rhombohedral In1 O2 Rb1 in R-3m by r2SCAN+rVV10 → volume of the unit cell (hexagonal axes, Z = 3) 184.9 Å³, volume per atom 15.41 Å³
Ti3PtSi4 in Pm by MACE-MPA-0 (machine-learned potential) → volume of the unit cell 117.0 Å³, number of formula units Z 1, volume per atom 14.63 Å³
FeMnCo2Pt8 in P-31m by MACE-MPA-0 (machine-learned potential) → volume of the unit cell (Z = 1) 175.8 Å³, volume per atom 14.65 Å³
orthorhombic Ag2 Y1 Zr1 in Amm2 by r²SCAN → volume of the unit cell 177.6 Å³, number of atoms in the cell 8
tetragonal Ba1 F1 Rh1 Sb1 in P4/nmm by r²SCAN → volume of the unit cell (Z = 2) 183.5 Å³
rhombohedral Au1 Li1 O6 Ta2 in R3 by PBE → volume of the unit cell (hexagonal axes, Z = 3) 353.7 Å³
cubic diamond (carbon) by LDA → volume of the unit cell 44.07 Å³, number of atoms in the cell 8
Ta2Zn in Fmmm by SG4 → volume of the unit cell 198.6 Å³, number of atoms in the cell 12
tetragonal B2 Ge1 Se4 in I422 by PBEsol → volume of the unit cell 267.0 Å³, number of atoms in the cell 14
hexagonal Ga1 Mn6 Sn1 in P-6m2 by SevenNet-l3i5 (machine-learned potential) → volume of the unit cell 111.1 Å³, number of formula units Z 1
trigonal S1 Se3 Zn4 in P3m1 by Stillinger-Weber (force field) → volume of the unit cell 176.6 Å³, number of formula units Z 1, volume per atom 22.08 Å³
monoclinic selenium dioxide in P2_1 by PBEsol+D3 (remark: doubtful: it relaxed to a cell whose proportions differ from the given one's by over 8%) → volume of the unit cell 86.89 Å³, number of atoms in the cell 6